Crystal; Space group; Method; Energy of mixing from CoAl and IrAl in the Pm-3m structure [meV/atom]
Al3CoIr2; P-3m1; LDA; 7.795